compound & space group & theory & formation energy [eV per atom] \\
\hline
FeLa2 & C2/m & r2SCAN & 0.2 \\
Ca16Sr7Ba6 & Fm-3m & r2SCAN & 0.1 \\